First-principles data

crystal	space group	theory	Sommerfeld coefficient γ [mJ/(mol K²)]
ordered TiBr2.5I0.5	Amm2, No. 38	PBEsol+DMFT	19.556
TiCo2Ga	Fm-3m, No. 225	PBEsol+DMFT	20.272
La2Pd2PSbO2	P4mm, No. 99	PBEsol+DMFT	6.664
NiAgCu2	R-3m	PBEsol+DMFT	8.572
MgTi2TaO6	R3, No. 146	PBEsol+DMFT	21.87
Fe6Al2N	P4/mmm, No. 123	PBEsol+DMFT	143.01
NbSn3Se7Te	P3m1	PBEsol+DMFT	13.90
Sr2PdPt	R3m, No. 160	PBEsol+DMFT	5.380